compound; space group; functional; remark; result
AlTaTiN; P6̄m2; DFT-r2SCAN; -; volume of the unit cell (8 atoms) 107.4 Å³
AlBi₃O; Pm3̄m; DFT (LDA); -; "cell volume V 115.2 Å³; number of formula units Z 1"
AlPtMnTi; F4̄3m; r2SCAN+rVV10; -; "volume of the conventional unit cell 215.9 Å³; number of atoms in the cell 16; volume per atom 13.49 Å³"
1T-TiS₂; -; r2SCAN+rVV10; -; "cell volume V 57.84 Å³; number of atoms in the cell 3"
beta-AgIO₃; -; r2SCAN+rVV10; -; "unit-cell volume (Z = 8) 601.6 Å³; volume per atom 15.04 Å³"
Ni₇Sb; Fm3̄m; PET-OMat-S (machine-learned potential); -; volume of the conventional unit cell (Z = 4) 378.6 Å³
zinc-blende CdO; -; optB88-vdW+U; -; unit cell volume (Z = 4) 134.5 Å³
BaH₄O₂Br₂; C2/m; MACE-MPA-0 (machine-learned potential); doubtful: it relaxed to a cell whose proportions differ from the given one's by over 8%; "cell volume V (18 atoms) 428.4 Å³; volume per atom 23.80 Å³"